Calculated properties

Within r²SCAN, harmonic, at constant volume, hexagonal Ti2W2AlC3 (space group P6_3/mmc) is found to have a lattice specific heat at 298 K in the harmonic approximation (r2SCAN) of 146.4 J/(mol K).

Within PBEsol+DMFT, cubic Mo3Ir (space group Pm-3n) is found to have a γ of 13.320 mJ/(mol K²).

Ba2Ag4InSn3 (space group P-4m2) was studied in r2SCAN, where its energy above the hull (EAH) equals 22 meV atom⁻¹, its cohesive energy (E_coh) equals 3.18 eV/atom, its DOS at the Fermi level equals 0.46 per eV per atom, its bare Sommerfeld coefficient equals 10.9 mJ/(mol K²), its density equals 7.28 g/cm³ and its formation energy with SOC equals -0.409 eV/atom.

Within r2SCAN, tetragonal ordered W0.5Mo0.5Rh (space group P4/mmm) is found to have a 298.15 K entropy of 65.40 J/(mol K).

Within PET-OMAD-S (machine-learned potential), L12 TiZn3 (space group Pm-3m) is found to have an orientation-averaged linear thermal expansion coefficient αL(300 K) of 18.39 ×10⁻⁶ K⁻¹, a thermodynamic Grüneisen parameter γth at 300 K of 1.858, an isobaric heat capacity at 300 K of 97.60 J/(mol K) and a 298.15 K entropy of 136.00 J/(mol K).

Within r²SCAN+rVV10, rock-salt LaAs (space group Fm-3m) is found to have a phonon entropy at 50 K of 9.0 J/(mol K), a phonon entropy at 100 K of 29.6 J/(mol K), a phonon entropy at 200 K of 59.6 J/(mol K), a phonon entropy at 298 K of 78.4 J/(mol K), a phonon entropy at 600 K of 112.8 J/(mol K) and a phonon entropy at 1000 K of 138.2 J/(mol K).

Within r2SCAN, tetragonal LaRh5SnP2 (space group P4/mmm) is found to have an energy above the hull (EAH) of 71 meV atom⁻¹, a cohesive energy (E_coh) of 5.43 eV/atom, a DOS at the Fermi level of 0.40 per eV per atom, a bare Sommerfeld coefficient of 8.55 mJ/(mol K²), a density of 8.38 g/cm³ and a formation energy with SOC of -0.847 eV/atom.

Within r2SCAN, Ba6Zn2Al (space group Immm) is found to have an energy above the hull (EAH) of 50 meV atom⁻¹, a cohesive energy (E_coh) of 2.19 eV/atom, a DOS at the Fermi level of 0.82 per eV per atom, a bare Sommerfeld coefficient of 17.46 mJ/(mol K²) and a density of 4.11 g/cm³.

Within r²SCAN+rVV10, As36Ga28Se36 glass (remark: a learned potential made the glass) is found to have a vibrational entropy at 300 K of 4.52 k_B per atom and a zero-point energy per atom of 28.6 meV atom⁻¹.

Within PBEsol+DMFT, rhombohedral VB2 (space group R-3m) (+1.6% [0001] uniaxial strain) is found to have a γ of 1.431 mJ/(mol K²). Experiment gives unstrained VB2 (P6/mmm) a Sommerfeld coefficient of 4.83 mJ/(mol K²).

cubic Mg2RhPd (space group Fm-3m) was studied in r2SCAN, where its energy above the hull (EAH) equals 0.0 meV atom⁻¹, its cohesive energy (E_coh) equals 3.87 eV/atom, its DOS at the Fermi level equals 0.25 per eV per atom, its bare Sommerfeld coefficient equals 2.36 mJ/(mol K²) and its density equals 7.10 g/cm³.

WCo3 (space group Pmmn) was studied in r2SCAN, where its Cv(50 K) equals 17.2 J/(mol K), its Cv(100 K) equals 53.2 J/(mol K), its Cv(200 K) equals 83.6 J/(mol K), its Cv(298 K) equals 92.0 J/(mol K), its Cv(600 K) equals 97.6 J/(mol K) and its Cv(1000 K) equals 99.2 J/(mol K).